Simulation summary

formula, symmetry, theory, remark, result
Ca2CdI6, P-31m, rVV10, -, unit-cell volume (Z = 1) 350.6 Å³; volume per atom 38.96 Å³
CsCl-type AgZn, -, PBE, -, unit cell volume 32.34 Å³; number of formula units Z 1
Ca2MnPd3Sb4, P-4m2, r2SCAN, -, cell volume 227.7 Å³; number of formula units Z 1; volume per atom 22.77 Å³
CsLiSO4, P63, PBE, -, unit cell volume 237.6 Å³; number of formula units Z 2; volume per atom 16.97 Å³
ZrTi3S4Se4, Cm, r2SCAN+D3(BJ), -, conventional cell volume 520.7 Å³; number of formula units Z 2
Ac2MgN2Br2, I4/mmm, r2SCAN+rVV10, -, cell volume V 300.6 Å³; number of atoms in the cell 14
Pt5Ni2, I4/mmm, MACE-MPA-0 (machine-learned potential), -, cell volume V 202.4 Å³; number of atoms in the cell 14
Au2Cu13, P-1, PET-OMAD-S (machine-learned potential), -, unit cell volume 182.5 Å³; number of formula units Z 1
KLuW2O8, C2/c, revPBE, -, cell volume 663.8 Å³; number of atoms in the cell 48
Ag4ClI3, P3m1, PBE+D3(BJ), -, cell volume V (8 atoms) 235.1 Å³
CaPtAl3, Fmm2, BLYP, -, unit cell volume (Z = 4) 418.8 Å³
NbW2, Cmmm, PET-OMat-S (machine-learned potential), -, conventional cell volume 201.3 Å³; number of formula units Z 4
BaSr8CaSi4Se8, P2_1/m, r2SCAN, -, unit cell volume 1324 Å³; number of atoms in the cell 44
cubic Y2O3, Ia-3, r2SCANh, -, volume of the unit cell 1189 Å³; number of formula units Z 16
CrFe3Se4, P-43m, OFR2, doubtful, unit cell volume 167.3 Å³; number of atoms in the cell 8
TaWGe, P3m1, PET-MAD-S 1.6 (machine-learned potential), -, unit-cell volume (3 atoms) 50.91 Å³